Simulation summary

Compound	Functional	Remark	Electronic dielectric constant εel	Static dielectric constant κ
a-(B2O3)0.468(Na2O)0.145(SiO2)0.29(ZnO)0.097	r2SCAN+rVV10	a learned potential made the glass	2.29	5.31
a-(HfO2)0.958(Nb2O5)0.042	r2SCAN+rVV10	a learned potential made the glass	4.54	20.3
a-(HfO2)0.62(TiO2)0.38	r2SCAN+rVV10	a learned potential made the glass	4.72	22.1
a-(Al2O3)0.79(Y2O3)0.21	r2SCAN+rVV10	a learned potential made the glass	3.03	10.2